Computed values

Sn2GeSi in Pm by PBE => cell volume 346.8 Å³, number of atoms in the cell 12
hexagonal Ni2Si by r2SCAN => unit-cell volume 63.90 Å³, number of formula units Z 2
Sc4CNSeS in P2/m by r2SCAN => cell volume (8 atoms) 123.1 Å³, volume per atom 15.38 Å³
RbInW2O8 in P-3m1 by r2SCAN => unit-cell volume (12 atoms) 226.5 Å³
Cd4SSeTe2 in Pm by r2SCAN => conventional cell volume 248.0 Å³, number of atoms in the cell 8
GaMoHf in P4/nmm by HISS => cell volume V 103.5 Å³, number of formula units Z 2
PbSn2Te3 in P6_322 by HSE03 => cell volume V 404.1 Å³, number of atoms in the cell 12
CdFeHf2 in P4/mmm by PBEsol => unit-cell volume 70.74 Å³, number of atoms in the cell 4